Computed values

DFT (r2SCAN) gives Cu2MnGaSe4 (I-42m) (temperature: 300 K) (remark: metallic, and in good metals electrons carry most of the heat; the lattice part leaves out scattering by electrons, so may be too high) a κ_L along a of 7.7 W/(m K), a lattice thermal conductivity along the b axis of 7.7 W/(m K) and a κ_lat (c axis) of 7.3 W/(m K).
DFT (r2SCAN) predicts that BiCuNiS3 (P212121) has a formation energy from the elements of -0.41 eV per atom.
DFT (r2SCAN) gives Pd12CuGa3 (P4/mmm) a PDOS(E_F) of palladium 4d orbitals per eV per atom of Pd of 0.87, a PDOS(E_F) of copper 3d orbitals per eV per atom of Cu of 0.27, a PDOS(E_F) of gallium 4s orbitals per eV per atom of Ga of 0.17 and a PDOS(E_F) of gallium 4p orbitals per eV per atom of Ga of 0.16.
DFT (r2SCAN) gives Zn3ScGaO6 (R3m) a highest polar LO phonon frequency of 676 cm-1.
r2SCAN + spin-orbit coupling predicts that CsRbK2OBr2 (I4mm) has a spin-splitting energy ΔE (VB) of 0.00 meV and a conduction-band spin splitting of 0.00 meV.
DFT (r2SCAN) predicts that Hf2ZrSi2 (Cmmm) has a net spin moment of 0.00 μB/atom.
r2SCAN+U gives Ba2CuTeO6 (I4/mmm) a formation energy relative to the convex hull of 7 meV per atom, a crystal density of 6.85 g cm⁻³ and a ΔE_f with SOC of -2.082 eV per atom.
r2SCAN+rVV10 predicts that Tl2MgNpSe4 (P2/m) has a net spin moment of 0.00 μB/atom.
HISS predicts that Au2Cu2InSn (I4mm) has a calculated band gap E_g of 0.00 eV.
r2SCAN+U predicts that CsNaNpBr5 (C2/c) has a formation energy from the elements of -1.93 eV per atom.
hybrid DFT (HSE06) predicts that a Bi dopant on a Rh site (BiRh) in CuRhF6 (R-3) (sublattice concentration 1/4) (remark: doubtful) has a calculated largest E_g near the Fermi energy of 1.552 eV.
hybrid DFT (HSE06) gives CuGeF6 (P-1) (temperature: 300) a four-phonon scattering fraction for heat-carrying phonons at 300 K (BTE, HSE06) of 18.7 % and a phonon mean-free-path at a normalised accumulated thermal conductivity of 0.5 at 300 K (Peierls–Boltzmann equation, HSE06) of 10.1 nm.
hybrid DFT (HSE06) gives Na14Zn2S9 (P-3) a calculated band gap E_g of 3.41 eV.
r2SCAN+rVV10 gives ThTe2I2 (C2/m) (temperature: 600 K) a median MFP of heat-carrying phonons of 12 nm, a median heat-carrier speed of 1.2 km/s and a median heat-carrier lifetime of 8.8 ps.
DFT (r2SCAN) predicts that MgHf2Zr2 (Cmcm) has a plasma energy ħω_p of 2.18 eV, a √⟨v_F²⟩ of 2.46 ×10⁵ m/s, a resistivity–mean free path product (ρλ) of 28.7 ×10⁻¹⁶ Ω m², a lowest plasma frequency ω_p of 1.73 eV, a plasma frequency along the direction where it is highest of 2.70 eV and a ρλ product along the best axis of 20.6 ×10⁻¹⁶ Ω m².
PET-OMat-S (machine-learned potential) predicts that FeSnF6 (R-3) has a lowest optical phonon frequency at Γ (imaginary shown as negative) of 79.65 cm-1.
r2SCAN+rVV10 with HSE06 band edges gives S on the Se site (SSe) in Mg2CdSeS2 (Cmc2_1) (under the most favorable growth conditions for the defect) (remark: Its formation energy is below zero at every Fermi level, so either the crystal takes up this defect in bulk, or a competing phase that would limit it isn't listed) a defect formation energy at the valence band maximum (q = 0) of -0.11 eV.
r2SCAN + spin-orbit coupling gives NaAuC2 (P4/mmm) an E_g (r2SCAN+SOC) of 1.17 eV.
HSE06 + spin-orbit coupling gives electrons in PbFCl-type BaClF a maximum PF/τ at 300 K of 3.3 ×10¹⁰ W/(m K² s), a maximum PF/τ at 600 K of 9.3 ×10¹⁰ W/(m K² s) and a maximum PF/τ at 900 K of 17 ×10¹⁰ W/(m K² s).
DFT (r2SCAN) gives the (010) surface of Sc4C5 (Pbam) (ending in C over Sc, C and C and, on the other side, ending in Sc over C and Sc) an average surface energy of the two slab faces of 2.00 J/m² and an average isotropic surface stress (positive = tensile) of 0.6 N/m.
DFT (LDA) predicts that CoPtSi4 (P4/mmm) (remark: doubtful: the cell and its end members may not have kept one structure) has an energy relative to the composition-weighted average of CoSi2 and PtSi2 in their Fm-3m forms of -11.04 meV per atom.
HISS+SOC gives MgBeSnPbP2As2 (P1) a hole effective mass m_h* harmonically averaged over directions of 0.194 m0 and an energy relative to the composition-weighted average of MgBeSn2P2As2 and MgBePb2P2As2 in their P1 forms of -4.537 meV per atom.
DFT (r2SCAN) predicts that SrReN3 (C2/c) has a 5d orbital population per Re atom (occupied states) of 4.3, a centre of gravity of the occupied Re 5d states with respect to the top of the valence band of -4.05 eV, a 2p orbital population per N atom (occupied states) of 4.1 and a centre of gravity of the occupied N 2p states with respect to the top of the valence band of -2.21 eV.
DFT (r2SCAN) gives SrPtO3 (Cmcm) a mean force-constant self-term for Sr of 148 N/m, a mean force-constant self-term for Pt of 590 N/m and a mean force-constant self-term for O of 213 N/m.
DFT (r2SCAN) predicts that LiCaPaF8 (I-4) has a magnitude of C_Q(Ca) of 0.655 MHz, a highest Ca NQR frequency of 0.140 MHz, a V_zz at the Pa nucleus of -49.5 ×10²¹ V/m² and an EFG asymmetry parameter η at the Pa site of 0.00.
HSE06+D3(BJ) predicts that C18H8N4O2 (C2/m) (pressurized to 4 GPa) (remark: doubtful) has a hole effective mass m_h* harmonically averaged over directions of 1.151 m0.
r2SCAN+U gives HgCrAsO6 (P312) a calculated band gap E_g of 0.00 eV.
DFT (r2SCAN) predicts that Pt4Au5 (I4/mmm) has an α_sol (flat surface) of 24 %, a −ε′/ε″ (1550 nm) of 1.15, a R at 1550 nm of 87 % and a difference in %R between polarizations (λ = 1550 nm) of 2 points.
DFT (r2SCAN) predicts that Ba2PbCeO6 (R-3) has an average Ba Bader charge of 1.59 e, an average Pb Bader charge of 2.10 e, an average Ce Bader charge of 2.31 e and an average O Bader charge of -1.27 e.
r2SCAN+U gives Sn2MoO6 (P4_2/mnm) an average Sn Bader charge of 2.61 e, an average Mo Bader charge of 2.43 e and an average O Bader charge of -1.27 e.
DFT (r2SCAN) gives IrSbP (P2_1/c) (temperature: 300 K) an ω at 50% κ_ph accumulation (100 nm grains) of 94 cm-1 and an ω at 90% κ_ph accumulation (100 nm grains) of 150 cm-1.
r2SCAN with HSE06 band edges predicts that an Y dopant on a Zn site (YZn) in ZnInGaO4 (R3m) (under the most favorable growth conditions for the defect) (remark: further charges may be stable) has a defect formation energy at the valence band maximum (q = +1) of -2.02 eV and a defect formation energy at the valence band maximum (q = 0) of 0.96 eV.